V2Co3 (I4/mmm) was studied in DFT-PBEsol, where its unit cell volume equals 111.0 Å³ and its number of atoms in the cell equals 10.

Hg₃Te₄Zn (#215) was studied in DFT-PBEsol, where its unit cell volume equals 261.4 Å³ and its number of atoms in the cell equals 8.

Within MACE-MPA-0 (machine-learned potential), LaLuO₃ (#156) is found to have a unit cell volume (5 atoms) of 73.37 Å³.

rocksalt SZn was studied in PET-OMAD-S (machine-learned potential), where its unit cell volume equals 126.4 Å³ and its number of formula units Z equals 4.

Within DFT-PBEsol, Cd₂S₅Zn₃ (#160) is found to have a unit cell volume (hexagonal axes, 30 atoms) of 639.8 Å³ and a volume per atom of 21.33 Å³.

Within DFT (r2SCAN), Fe₃SbW₂ (#194) (remark: doubtful) is found to have a unit cell volume of 170.4 Å³, a number of atoms in the cell of 12 and a volume per atom of 14.20 Å³.

Within DFT-PBEsol, BiGe₂S₈Sb₃ (#21) is found to have a unit cell volume of 640.3 Å³ and a number of atoms in the cell of 28.

MoPd6Zn (P4/mmm) was studied in DFT (r2SCAN), where its unit cell volume (Z = 1) equals 117.9 Å³.

Within DFT (r2SCAN), BeMgO₁₂P₄ (#20) is found to have a unit cell volume (Z = 4) of 925.2 Å³.

CaAs2O6 (P-31m) was studied in DFT (r2SCAN), where its unit cell volume (Z = 1) equals 103.9 Å³.

Within DFT-PBE, Fe₂SSe (#21) is found to have a unit cell volume of 151.1 Å³ and a number of formula units Z of 2.

FeS₄V₂ (#12) was studied in DFT (r2SCAN), where its unit cell volume (14 atoms) equals 233.0 Å³.